r2SCAN+U gives monoclinic Cs3FeO3 (P2_1/c) a nearest neighbours (Fe–O) of 1.86 Å and a nearest neighbours (Cs–O) of 2.84 Å. DFT-r2SCAN gives a dilute Rh impurity in orthorhombic Hf2AlSi2 (Immm) (remark: it replaces Al; with a chemical potential of -0.01 eV for the replaced atom) a heat of solution from its element of -2.45 eV. DFT-r2SCAN gives the (110) surface of Cs2CaCdF6 (Fm-3m) a surface energy of 0.59 J/m². r2SCAN with HSE06 band edges gives F_O in orthorhombic Ba4Ti3O10 (Fmm2) (Wyckoff 8c, x = 0, y = 0.2, z = 0.52) a unpaired electrons (charge +1) of 0.00 and a unpaired electrons (charge 0) of 1. DFT-r2SCAN predicts that the (01-12) surface of ReBr3 (R-3m) has a surface energy of 0.02 J/m². Boltzmann equation in PET-MAD, on a structure that the potential relaxed and DFT didn't predicts that monoclinic Cs2SrSnO4 (P2_1/c) (temperature: 300) has a mean width of the phonons, as a share of their frequency, at 300 K by the Boltzmann equation in a learned potential of 12.19 %. DFT-r2SCAN gives tetragonal CaGaN (P4/nmm) a net moment of 0.00 μB per atom. DFT-r2SCAN predicts that orthorhombic Y2Cu4Zn5 (Immm) has a permittivity at 633 nm (ε1) of -13 and a permittivity at 633 nm (ε2) of 15. DFT-r2SCAN gives tetragonal Fe3Ni4Al (I4/mmm) a shear modulus of 84.6 GPa, a Young's modulus of 220 GPa, a Poisson ratio of 0.30, a density of 7.82 g/cm³, a hydrostatic bulk modulus of 185 GPa and a universal anisotropy index of 1.0. DFT-r2SCAN gives Li2HfBr6 (R-3) a hole mass (harmonic mean over directions) of 1.419 m_e and a highest zone-centre vibration of the computed cell of 268.4 cm⁻¹. DFT-r2SCAN predicts that cubic WFeSi (F-43m) has an energy above hull of 97 meV/atom, a cohesive energy of 5.93 eV/atom, a density of 10.62 g/cm³ and a formation energy with spin-orbit coupling of -0.145 eV/atom. r2SCAN with HSE06 band edges gives Li_Sr in monoclinic Sr4AlNbO8 (P2_1/c) (crystallographic site 4e, x/a = 0.21, y/b = 0.22, z/c = 0.55) (remark: further charges may be stable) an emission width at 300 K (electron capture at charge 0) of 0.70 eV. DFT-r2SCAN gives MnIrCuGa (F-43m) a unscreened plasma energy of free electrons of 4.47 eV, a lowest plasmon of 15.20 eV, a sunlight absorbed by an opaque piece of 42 %, a daylight through a 10 nm film of 23 % and a mean interband ε2 from 800 to 2500 nm of 33. DFT-HSE06 gives flinkite (Mn3(AsO4)(OH)4) a sizes of the largest moments within atomic spheres (Mn) of 4.25 μB. r2SCAN+U+rVV10 predicts that triclinic C7H10CoN2O11 (P-1) has a mean Bader charge (N) of 0.31 e, a mean Bader charge (H) of 0.54 e, a mean Bader charge (Co) of 1.49 e, a mean Bader charge (C) of 0.46 e and a mean Bader charge (O) of -0.98 e. DFT-r2SCAN gives rhombohedral GdLuAs2 (R-3m) a magnetisation of 0.84 T and a spin polarisation at Fermi level of 34 %.